AuNi5Zn6 (space group No. 65) was studied in r2SCAN, where its CIELAB lightness equals 79, its color coordinate a* equals -1, its CIE 1976 b* coordinate equals 12 and its chroma C* equals 12.

Within r2SCAN, MoPt6Al (space group P4/mmm) is found to have a CIELAB lightness of 83, a color coordinate a* of -1, a CIE 1976 b* coordinate of -1 and a chroma C* of 1.